compound & space group & functional & remark & result \\
\hline
wurtzite zinc monoxide & No. 186 & PBE+D3(BJ) & - & volume of the conventional unit cell 48.24 Å³; number of atoms in the cell 4 \\
TiIr & No. 123 & r2SCAN meta-GGA & - & volume of the conventional unit cell (Z = 1) 29.73 Å³ \\
Sc8Pd2Pt & No. 12 & r2SCAN meta-GGA & - & volume of the conventional unit cell 461.6 Å³; number of atoms in the cell 22 \\
LiSr2AlS4 & No. 4 & DFT (PBE) & - & volume of the conventional unit cell 367.7 Å³; number of atoms in the cell 16; volume per atom 22.98 Å³ \\
VIr & No. 11 & DFT-LDA & doubtful & volume of the conventional unit cell 53.09 Å³; number of formula units Z 2 \\
La8CuSn2 & No. 2 & DFT (PBEsol) & - & volume of the conventional unit cell (11 atoms) 330.3 Å³ \\
Fe2O3 (diiron trioxide) & No. 206 & r²SCAN+U & - & volume of the conventional unit cell (Z = 16) 836.0 Å³; volume per atom 10.45 Å³ \\
Eu2(SO4)F2 & No. 5 & r2SCAN meta-GGA & - & volume of the conventional unit cell (18 atoms) 266.2 Å³; volume per atom 14.79 Å³ \\
double perovskite barium manganese tungstate & - & DFT (PBE) & - & volume of the conventional unit cell (Z = 4) 562.8 Å³ \\
HfZrN2 & No. 123 & SevenNet-0 (machine-learned potential) & - & volume of the conventional unit cell (4 atoms) 47.99 Å³; volume per atom 12.00 Å³ \\
CaGeSi & No. 160 & PBE+D3 & - & volume of the conventional unit cell (hexagonal axes, 9 atoms) 206.0 Å³ \\
V6CSb & No. 148 & MACE-MPA-0 (machine-learned potential) & - & volume of the conventional unit cell (hexagonal axes) 321.4 Å³; number of formula units Z 3 \\
BiTeCl (bismuth tellurium chloride) & No. 186 & PBE+D3(BJ) & - & volume of the conventional unit cell (Z = 2) 194.3 Å³; volume per atom 32.39 Å³ \\
SrZnGa4 & No. 191 & AM05 & - & volume of the conventional unit cell 120.5 Å³; number of formula units Z 1 \\
Ho2Ru3Ge5 & No. 72 & r2SCAN meta-GGA & - & volume of the conventional unit cell 694.4 Å³; number of formula units Z 4; volume per atom 17.36 Å³ \\
NbW2Se6 & Cm & r²SCAN+rVV10 & - & volume of the conventional unit cell (Z = 2) 378.3 Å³ \\